Computed values

According to DFT (r2SCAN), MnFe2Sb (Fm-3m) has a volume of the unit cell (Z = 4) of 226.7 Å³.
According to rVV10, H2AlBr5 (P1) has a volume of the unit cell (Z = 1) of 212.9 Å³.
According to r2SCAN+rVV10, LaCoO3 (R-3c) has a volume of the unit cell (hexagonal axes, Z = 6) of 327.2 Å³.
According to HSE06+D3, ZnCsSi3As5 (P2221) has a volume of the unit cell (Z = 2) of 460.8 Å³.
At the MACE-MPA-0 (machine-learned potential) level, WMoNa4O8 (F-43m) shows a volume of the unit cell of 792.2 Å³, a number of formula units Z of 4 and a volume per atom of 14.15 Å³.
At the BEEF-vdW level, Sr3SiS (Pm-3m) shows a volume of the unit cell of 177.8 Å³ and a number of atoms in the cell of 5.
According to rev-vdW-DF2, selenium (Se) (Pbca) has a volume of the unit cell of 322.7 Å³ and a number of atoms in the cell of 12.
At the DFT (r2SCAN) level, WMoCSi (Pmm2) shows a volume of the unit cell of 51.49 Å³ and a number of formula units Z of 1.
At the revPBE+D3(BJ) level, AsGa3N4 (P3m1) shows a volume of the unit cell (Z = 1) of 99.65 Å³.
According to r2SCAN+rVV10, GeWS2Se2 (P-3m1) has a volume of the unit cell of 121.2 Å³, a number of atoms in the cell of 6 and a volume per atom of 20.19 Å³.
At the DFT (r2SCAN) level, Zr3Be2Si2Bi2 (P-3m1) shows a volume of the unit cell (9 atoms) of 183.9 Å³ and a volume per atom of 20.43 Å³.
According to WC, SnSi7 (Amm2) has a volume of the unit cell (16 atoms) of 346.4 Å³ and a volume per atom of 21.65 Å³.
At the r2SCAN+rVV10 level, NbCs2O3F (Cm) shows a volume of the unit cell of 254.8 Å³ and a number of atoms in the cell of 14.
According to PET-MAD-S 1.6 (machine-learned potential), WTa3N2 (Imm2) has a volume of the unit cell (12 atoms) of 155.3 Å³.
At the PET-MAD-S 1.6 (machine-learned potential) level, WMoGeSi3 (P4mm) shows a volume of the unit cell (12 atoms) of 164.8 Å³.
At the DFT (r2SCAN) level, Ti6Co7 (R-3m) (remark: doubtful) shows a volume of the unit cell (hexagonal axes, 39 atoms) of 510.6 Å³.